Computed values

Crystal, Space group, Theory, Result
WSiO5, "P4/n, tetragonal", "a learned potential, harmonic, on a structure that the potential relaxed and DFT didn't", MLIP ratio of the top to the bottom of the first phonon gap (1 if gapless) 1.18; zero-point vibrational energy (ZPVE) from a machine-learning interatomic potential 90.3 meV per atom; vibrational entropy at 298 K from a machine-learning potential 109.9 J/(mol K)
MgAu3Ge, "P-1, triclinic", r2SCAN meta-GGA, ΔE_hull 130 meV per atom; cohesive energy of the solid 3.37 eV per atom; N(EF) 0.23 per eV per atom; bare electronic specific heat coefficient γ 2.70 mJ/(mol K²); theoretical density 12.83 g/cm3; formation enthalpy with spin-orbit coupling -0.199 eV per atom